{"compound": "ordered Hg0.25Cd0.75Cl2", "space_group": "R-3m, No. 166", "system": "Cl vacancy, site 18h at 0.16 0.84 0.58", "method": "r2SCAN+rVV10 with HSE06 band edges", "zero phonon line (electron capture at charge 0) [eV]": 1.92, "relaxation energy (electron capture at charge 0) [eV]": 1.65, "mean phonon energy (electron capture at charge 0) [meV]": 12, "lower bound on the Huang Rhys factor (electron capture at charge 0)": 139.6, "classical barrier to nonradiative capture (electron capture at charge 0) [eV]": 0.01}
{"compound": "silicon carbide", "space_group": "P3m1, No. 156", "system": "substitutional B impurity at the C site, site 1b at 1/3 2/3 0.35", "method": "r2SCAN with HSE06 band edges", "remark": "further charges may be stable", "zero phonon line (electron capture at charge 0) [eV]": 1.68, "relaxation energy (electron capture at charge 0) [eV]": 0.24, "mean phonon energy (electron capture at charge 0) [meV]": 90, "lower bound on the Huang Rhys factor (electron capture at charge 0)": 2.7, "classical barrier to nonradiative capture (electron capture at charge 0) [eV]": 2.11, "emission peak if radiative (electron capture at charge 0) [eV]": 1.44}
{"compound": "silver copper aluminum telluride (AgCuAl2Te4)", "space_group": "I-4, No. 82", "system": "Te vacancy", "method": "r2SCAN+rVV10 with HSE06 band edges", "zero phonon line (hole capture at charge -1) [eV]": 1.24, "relaxation energy (hole capture at charge -1) [eV]": 0.21, "mean phonon energy (hole capture at charge -1) [meV]": 24, "lower bound on the Huang Rhys factor (hole capture at charge -1)": 9.0, "classical barrier to nonradiative capture (hole capture at charge -1) [eV]": 1.24, "emission peak if radiative (hole capture at charge -1) [eV]": 1.03}
{"compound": "pyrochlore thulium titanate", "system": "Tm on the Ti site", "method": "r2SCAN with HSE06 band edges", "zero phonon line (electron capture at charge 0) [eV]": 3.53, "relaxation energy (electron capture at charge 0) [eV]": 1.03, "mean phonon energy (electron capture at charge 0) [meV]": 57, "lower bound on the Huang Rhys factor (electron capture at charge 0)": 17.9, "emission peak if radiative (electron capture at charge 0) [eV]": 2.50}
{"compound": "Ca2SiS4", "space_group": "Pnma", "system": "F on S's site, site 8d at 0.17 0.54 0.27", "method": "r2SCAN with HSE06 band edges", "zero phonon line (hole capture at charge -1) [eV]": 2.68, "relaxation energy (hole capture at charge -1) [eV]": 1.12, "mean phonon energy (hole capture at charge -1) [meV]": 41, "lower bound on the Huang Rhys factor (hole capture at charge -1)": 27.0, "classical barrier to nonradiative capture (hole capture at charge -1) [eV]": 0.54, "emission peak if radiative (hole capture at charge -1) [eV]": 1.56}
{"compound": "chalcopyrite CuAlS2", "space_group": "I-42d", "system": "Mg on Cu's site", "method": "r2SCAN with HSE06 band edges", "zero phonon line (hole capture at charge -1) [eV]": 2.27, "relaxation energy (hole capture at charge -1) [eV]": 0.64, "mean phonon energy (hole capture at charge -1) [meV]": 35, "lower bound on the Huang Rhys factor (hole capture at charge -1)": 18.1, "classical barrier to nonradiative capture (hole capture at charge -1) [eV]": 1.04, "emission peak if radiative (hole capture at charge -1) [eV]": 1.63}
{"compound": "breyite (calcium metasilicate)", "space_group": "P-1, No. 2", "system": "Si self-interstitial", "method": "r2SCAN with HSE06 band edges", "zero phonon line (hole capture at charge 0) [eV]": 4.10, "relaxation energy (hole capture at charge 0) [eV]": 1.73, "mean phonon energy (hole capture at charge 0) [meV]": 58, "classical barrier to nonradiative capture (hole capture at charge 0) [eV]": 0.82, "emission peak if radiative (hole capture at charge 0) [eV]": 2.38, "emission width at 300 K (hole capture at charge 0) [eV]": 0.83}
{"compound": "aluminum nitride", "system": "Ni interstitial defect", "method": "HSE06", "zero phonon line (hole capture at charge 0) [eV]": 3.00, "relaxation energy (hole capture at charge 0) [eV]": 0.95, "mean phonon energy (hole capture at charge 0) [meV]": 78, "lower bound on the Huang Rhys factor (hole capture at charge 0)": 12.2, "classical barrier to nonradiative capture (hole capture at charge 0) [eV]": 1.10, "emission peak if radiative (hole capture at charge 0) [eV]": 2.05}
{"compound": "ordered Mg0.5Zn0.5Se0.5S0.5", "space_group": "R3m, No. 160", "system": "substitutional Li impurity at the Zn site", "method": "r2SCAN with HSE06 band edges", "remark": "further charges may be stable", "zero phonon line (electron capture at charge 0) [eV]": 2.42}
{"compound": "rubidium magnesium arsenide (Rb2Mg5As4)", "space_group": "Cmcm, No. 63", "system": "substitutional O impurity at the As site, site 8f at 0 0.27 0.1", "method": "r2SCAN+rVV10 with HSE06 band edges", "zero phonon line (hole capture at charge 0) [eV]": 1.46, "relaxation energy (hole capture at charge 0) [eV]": 0.43, "mean phonon energy (hole capture at charge 0) [meV]": 34, "lower bound on the Huang Rhys factor (hole capture at charge 0)": 12.6, "classical barrier to nonradiative capture (hole capture at charge 0) [eV]": 0.62, "emission peak if radiative (hole capture at charge 0) [eV]": 1.03}
{"compound": "ordered AlSb0.5As0.5", "space_group": "I-42d, No. 122", "system": "Sb on the Al site", "method": "r2SCAN+rVV10 with HSE06 band edges", "zero phonon line (hole capture at charge 0) [eV]": 0.97, "relaxation energy (hole capture at charge 0) [eV]": 0.17, "mean phonon energy (hole capture at charge 0) [meV]": 24, "lower bound on the Huang Rhys factor (hole capture at charge 0)": 7.3, "classical barrier to nonradiative capture (hole capture at charge 0) [eV]": 0.90, "emission peak if radiative (hole capture at charge 0) [eV]": 0.79}
{"compound": "Ga2TeSe4", "space_group": "I4/m, No. 87", "system": "H interstitial defect", "method": "r2SCAN+rVV10 with HSE06 band edges", "zero phonon line (hole capture at charge 0) [eV]": 1.34, "relaxation energy (hole capture at charge 0) [eV]": 0.59, "mean phonon energy (hole capture at charge 0) [meV]": 16, "lower bound on the Huang Rhys factor (hole capture at charge 0)": 38.1, "classical barrier to nonradiative capture (hole capture at charge 0) [eV]": 0.23, "emission peak if radiative (hole capture at charge 0) [eV]": 0.74}
{"compound": "ordered Ge0.4375Si0.5625", "space_group": "Pm, No. 6", "system": "Ge vacancy, site 1a at 0.63 0 0.63", "method": "r2SCAN with HSE06 band edges", "zero phonon line (hole capture at charge -2) [eV]": 0.80, "relaxation energy (hole capture at charge -2) [eV]": 0.15, "mean phonon energy (hole capture at charge -2) [meV]": 24, "lower bound on the Huang Rhys factor (hole capture at charge -2)": 6.1, "classical barrier to nonradiative capture (hole capture at charge -2) [eV]": 0.74, "emission peak if radiative (hole capture at charge -2) [eV]": 0.66}
{"compound": "barium zinc pyrophosphate", "space_group": "P-1, No. 2", "system": "substitutional K impurity at the Ba site", "method": "r2SCAN with HSE06 band edges", "remark": "further charges may be stable", "zero phonon line (electron capture at charge 0) [eV]": 5.02, "relaxation energy (electron capture at charge 0) [eV]": 1.35, "mean phonon energy (electron capture at charge 0) [meV]": 91, "classical barrier to nonradiative capture (electron capture at charge 0) [eV]": 2.48, "emission peak if radiative (electron capture at charge 0) [eV]": 3.66, "emission width at 300 K (electron capture at charge 0) [eV]": 0.85}
{"compound": "pyrite-type RuS2", "space_group": "Pa-3", "system": "Br on S's site", "method": "r2SCAN with HSE06 band edges", "remark": "further charges may be stable", "zero phonon line (hole capture at charge 0) [eV]": 1.57, "relaxation energy (hole capture at charge 0) [eV]": 0.20, "mean phonon energy (hole capture at charge 0) [meV]": 39, "lower bound on the Huang Rhys factor (hole capture at charge 0)": 5.0, "classical barrier to nonradiative capture (hole capture at charge 0) [eV]": 2.42, "emission peak if radiative (hole capture at charge 0) [eV]": 1.37}
{"compound": "CuAu-ordered Ga0.5Al0.5As", "system": "As on the Ga site", "method": "HSE06", "zero phonon line (hole capture at charge 0) [eV]": 0.92, "relaxation energy (hole capture at charge 0) [eV]": 0.15, "mean phonon energy (hole capture at charge 0) [meV]": 30, "lower bound on the Huang Rhys factor (hole capture at charge 0)": 4.9, "classical barrier to nonradiative capture (hole capture at charge 0) [eV]": 1.03, "emission peak if radiative (hole capture at charge 0) [eV]": 0.78}
{"compound": "Ta3O6N", "space_group": "Cm, No. 8", "system": "N vacancy, site 2a at 0.94 0 0.79", "method": "r2SCAN with HSE06 band edges", "remark": "further charges may be stable; By its imaginary polar vibration the perfect crystal would distort at 0 K, and these numbers are for the undistorted form", "zero phonon line (hole capture at charge +2) [eV]": 2.49, "relaxation energy (hole capture at charge +2) [eV]": 1.10, "mean phonon energy (hole capture at charge +2) [meV]": 54, "lower bound on the Huang Rhys factor (hole capture at charge +2)": 20.4, "classical barrier to nonradiative capture (hole capture at charge +2) [eV]": 0.44, "emission peak if radiative (hole capture at charge +2) [eV]": 1.40}
{"compound": "mercury beryllium telluride (HgBeTe2)", "space_group": "I-42d, No. 122", "system": "Be self-interstitial", "method": "r2SCAN+rVV10 with HSE06 band edges", "remark": "further charges may be stable", "zero phonon line (electron capture at charge +2) [eV]": 0.99, "relaxation energy (electron capture at charge +2) [eV]": 0.60}
{"compound": "Y3CuSiS7", "space_group": "P63", "system": "Cr on Cu's site", "method": "r2SCAN with HSE06 band edges", "remark": "further charges may be stable", "zero phonon line (hole capture at charge +1) [eV]": 1.50, "relaxation energy (hole capture at charge +1) [eV]": 0.64, "mean phonon energy (hole capture at charge +1) [meV]": 26, "lower bound on the Huang Rhys factor (hole capture at charge +1)": 24.7, "classical barrier to nonradiative capture (hole capture at charge +1) [eV]": 0.29, "emission peak if radiative (hole capture at charge +1) [eV]": 0.86}
{"compound": "ZnBeSi2P4", "space_group": "I-4, No. 82", "system": "P vacancy", "method": "r2SCAN with HSE06 band edges", "zero phonon line (electron capture at charge +1) [eV]": 1.00, "relaxation energy (electron capture at charge +1) [eV]": 0.25, "mean phonon energy (electron capture at charge +1) [meV]": 36, "classical barrier to nonradiative capture (electron capture at charge +1) [eV]": 0.56, "emission peak if radiative (electron capture at charge +1) [eV]": 0.75, "emission width at 300 K (electron capture at charge +1) [eV]": 0.29}
{"compound": "CuBi2SbO6", "space_group": "P21/c, No. 14", "system": "Bi vacancy", "method": "r2SCAN with HSE06 band edges", "remark": "further charges may be stable", "zero phonon line (electron capture at charge -2) [eV]": 1.14, "relaxation energy (electron capture at charge -2) [eV]": 0.25, "mean phonon energy (electron capture at charge -2) [meV]": 69, "classical barrier to nonradiative capture (electron capture at charge -2) [eV]": 0.78, "emission peak if radiative (electron capture at charge -2) [eV]": 0.89, "emission width at 300 K (electron capture at charge -2) [eV]": 0.33}
{"compound": "strontium bismuth oxide (Sr4Bi2O)", "space_group": "I4/mmm, No. 139", "system": "O vacancy", "method": "r2SCAN+rVV10 with HSE06 band edges", "remark": "further charges may be stable; By its imaginary polar vibration the perfect crystal would distort at 0 K, and these numbers are for the undistorted form", "zero phonon line (hole capture at charge 0) [eV]": 1.12, "relaxation energy (hole capture at charge 0) [eV]": 0.27, "mean phonon energy (hole capture at charge 0) [meV]": 18, "lower bound on the Huang Rhys factor (hole capture at charge 0)": 15.5, "classical barrier to nonradiative capture (hole capture at charge 0) [eV]": 0.66, "emission peak if radiative (hole capture at charge 0) [eV]": 0.85}
{"compound": "monoclinic hafnia", "system": "substitutional Si impurity at the Hf site", "method": "r2SCAN with HSE06 band edges", "remark": "further charges may be stable", "zero phonon line (hole capture at charge -1) [eV]": 4.42, "relaxation energy (hole capture at charge -1) [eV]": 1.97, "mean phonon energy (hole capture at charge -1) [meV]": 43, "lower bound on the Huang Rhys factor (hole capture at charge -1)": 45.8, "classical barrier to nonradiative capture (hole capture at charge -1) [eV]": 0.76, "emission peak if radiative (hole capture at charge -1) [eV]": 2.45}
{"compound": "zinc indium aluminum oxide (ZnInAlO4)", "space_group": "Cmcm, No. 63", "system": "O vacancy, site 8g at 0.24 0.51 0.25", "method": "r2SCAN with HSE06 band edges", "remark": "further charges may be stable", "zero phonon line (hole capture at charge 0) [eV]": 2.24, "relaxation energy (hole capture at charge 0) [eV]": 1.22, "mean phonon energy (hole capture at charge 0) [meV]": 41, "lower bound on the Huang Rhys factor (hole capture at charge 0)": 29.8, "classical barrier to nonradiative capture (hole capture at charge 0) [eV]": 0.22, "emission peak if radiative (hole capture at charge 0) [eV]": 1.03}